Computed values

At the r2SCAN+rVV10 level, trigonal Au₂BaSb₂Y in P3̄m1 shows a first-neighbor distance r(Au–Sb) of 2.72 angstrom, a first-neighbor distance r(Y–Au) of 3.12 angstrom and a first-neighbor distance r(Ba–Sb) of 3.52 angstrom.
According to r2SCAN+rVV10, Ta2MoSe4S2 in P3m1 has a first-neighbor distance r(Mo–S) of 2.45 angstrom and a first-neighbor distance r(Ta–Se) of 2.58 angstrom.
According to r2SCAN+U, CsRb2CeF6 in P21/c has a first-neighbor distance r(Ce–F) of 2.29 angstrom, a first-neighbor distance r(Rb–F) of 2.77 angstrom and a first-neighbor distance r(Cs–F) of 2.86 angstrom.
According to r2SCAN meta-GGA, trigonal AgF₆GeK in P312 has a first-neighbor distance r(Ge–F) of 1.81 angstrom, a first-neighbor distance r(Ag–F) of 2.44 angstrom and a first-neighbor distance r(K–F) of 2.68 angstrom.
According to r2SCAN meta-GGA, tetragonal calcium fluoroberyllate in I4₁/amd has a first-neighbor distance r(Be–F) of 1.56 angstrom and a first-neighbor distance r(Ca–F) of 2.30 angstrom.
At the r2SCAN+rVV10 level, monoclinic C₅H₆CoO₄ in P2/c shows a first-neighbor distance r(H–C) of 1.09 angstrom, a first-neighbor distance r(C–O) of 1.26 angstrom and a first-neighbor distance r(Co–O) of 1.94 angstrom.
According to r2SCAN meta-GGA, cubic AlCr₃ in Fm3̄m has a first-neighbor distance r(Cr–Al) of 2.60 angstrom and a nearest-neighbour Cr–Cr distance of 2.60 angstrom.
According to r2SCAN meta-GGA, tetragonal rubidium tetracyanoborate in I4₁/a has a first-neighbor distance r(C–N) of 1.15 angstrom, a first-neighbor distance r(B–C) of 1.59 angstrom and a first-neighbor distance r(Rb–N) of 3.06 angstrom.
At the r2SCAN meta-GGA level, monoclinic Ag₂SSe₃Y₂ in Cm shows a first-neighbor distance r(Ag–S) of 2.64 angstrom, a first-neighbor distance r(Ag–Se) of 2.70 angstrom and a first-neighbor distance r(Y–S) of 2.75 angstrom.
According to r2SCAN meta-GGA, monoclinic Ag₃F₇Zr in Cm has a first-neighbor distance r(Zr–F) of 2.04 angstrom and a first-neighbor distance r(Ag–F) of 2.27 angstrom.
At the r2SCAN meta-GGA level, orthorhombic HfNbTa₃ in Cmcm shows a first-neighbor distance r(Ta–Nb) of 2.84 angstrom, a first-neighbor distance r(Hf–Ta) of 2.91 angstrom and a nearest-neighbour Ta–Ta distance of 2.91 angstrom.
According to r2SCAN meta-GGA, LaTaNbGe2 in I-4m2 has a nearest-neighbour Ge–Ge distance of 2.64 angstrom, a first-neighbor distance r(Nb–Ge) of 2.70 angstrom, a first-neighbor distance r(Ta–Ge) of 2.70 angstrom and a first-neighbor distance r(La–Ge) of 3.20 angstrom.
According to r2SCAN meta-GGA, tetragonal silver hexafluoroantimonate in P4₂/mcm has a first-neighbor distance r(Sb–F) of 1.90 angstrom and a first-neighbor distance r(Ag–F) of 2.40 angstrom.
According to r2SCAN meta-GGA, tetragonal Ba₄GeP in I4₁/amd has a first-neighbor distance r(Ba–P) of 3.38 angstrom and a first-neighbor distance r(Ba–Ge) of 3.42 angstrom.
According to r2SCAN meta-GGA, hexagonal AsBiC₂Zr₄ in P6̄m2 has a first-neighbor distance r(Zr–C) of 2.33 angstrom, a first-neighbor distance r(Zr–As) of 2.75 angstrom and a first-neighbor distance r(Zr–Bi) of 3.15 angstrom.
According to r2SCAN+U, Na2Mn(CO3)(SO4) in P21/m has a first-neighbor distance r(C–O) of 1.26 angstrom, a first-neighbor distance r(S–O) of 1.47 angstrom, a first-neighbor distance r(Mn–O) of 2.12 angstrom and a first-neighbor distance r(Na–O) of 2.23 angstrom.
At the r2SCAN+rVV10 level, monoclinic BiCl₆CuK in C2 shows a first-neighbor distance r(Cu–Cl) of 2.30 angstrom, a first-neighbor distance r(Bi–Cl) of 2.62 angstrom and a first-neighbor distance r(K–Cl) of 3.09 angstrom.
According to r2SCAN+rVV10, trigonal Br₆CdInPu in P3̄1c has a first-neighbor distance r(Cd–Br) of 2.78 angstrom, a first-neighbor distance r(Pu–Br) of 2.88 angstrom and a first-neighbor distance r(In–Br) of 3.22 angstrom.
At the r2SCAN meta-GGA level, tetragonal BaGa in I4/mmm shows a nearest-neighbour Ga–Ga distance of 2.64 angstrom, a nearest-neighbour Ba–Ba distance of 3.35 angstrom and a first-neighbor distance r(Ba–Ga) of 3.47 angstrom.
According to r2SCAN meta-GGA, orthorhombic CoPTa in Pnma has a first-neighbor distance r(Co–P) of 2.25 angstrom and a first-neighbor distance r(Ta–P) of 2.56 angstrom.
According to r2SCAN meta-GGA, tetragonal GaPd₁₄Sn in P4/mmm has a first-neighbor distance r(Pd–Ga) of 2.72 angstrom, a nearest-neighbour Pd–Pd distance of 2.74 angstrom and a first-neighbor distance r(Pd–Sn) of 2.75 angstrom.
At the r2SCAN+rVV10 level, Sr3Ag2Br8 in C2/m shows a first-neighbor distance r(Ag–Br) of 2.66 angstrom and a first-neighbor distance r(Sr–Br) of 3.03 angstrom.
At the r2SCAN meta-GGA level, tetragonal AgGa₁₂Sc₃ in P4/mmm shows a nearest-neighbour Ga–Ga distance of 2.82 angstrom, a first-neighbor distance r(Ag–Ga) of 2.87 angstrom and a first-neighbor distance r(Sc–Ga) of 2.88 angstrom.
At the r2SCAN+rVV10 level, orthorhombic GaLa₂Se in Cmcm shows a nearest-neighbour Ga–Ga distance of 2.69 angstrom and a first-neighbor distance r(La–Se) of 3.01 angstrom.
According to r2SCAN+U+rVV10, triclinic CaCo₂Mn₄O₁₂ in P1 has a first-neighbor distance r(Mn–O) of 1.87 angstrom, a first-neighbor distance r(Co–O) of 1.89 angstrom and a first-neighbor distance r(Ca–O) of 2.35 angstrom.
According to r2SCAN+rVV10, SrAgSb in P63/mmc has a first-neighbor distance r(Ag–Sb) of 2.75 angstrom and a first-neighbor distance r(Sr–Ag) of 3.48 angstrom.
According to r2SCAN meta-GGA, hexagonal OSrTeZn in P6₃mc has a first-neighbor distance r(Zn–O) of 1.89 angstrom, a first-neighbor distance r(Sr–O) of 2.48 angstrom and a first-neighbor distance r(Zn–Te) of 2.65 angstrom.
At the r2SCAN meta-GGA level, monoclinic vanadium dioxyfluoride in Cc shows a first-neighbor distance r(V–O) of 1.60 angstrom and a first-neighbor distance r(V–F) of 1.84 angstrom.
At the r2SCAN meta-GGA level, Rh4PtZn5 in P4/mmm shows a first-neighbor distance r(Rh–Zn) of 2.57 angstrom and a first-neighbor distance r(Pt–Zn) of 2.64 angstrom.
At the r2SCAN meta-GGA level, monoclinic N₂SeTe₂Y₄ in C2/m shows a first-neighbor distance r(Y–N) of 2.10 angstrom, a first-neighbor distance r(Y–Se) of 2.87 angstrom and a first-neighbor distance r(Y–Te) of 3.13 angstrom.
At the r2SCAN meta-GGA level, Ti10AuSn6 in P-31m shows a first-neighbor distance r(Ti–Au) of 2.66 angstrom, a first-neighbor distance r(Ti–Sn) of 2.79 angstrom and a nearest-neighbour Ti–Ti distance of 2.80 angstrom.
At the r2SCAN meta-GGA level, orthorhombic Ca₇MnN₆ in Pbcn shows a first-neighbor distance r(Mn–N) of 1.84 angstrom and a first-neighbor distance r(Ca–N) of 2.32 angstrom.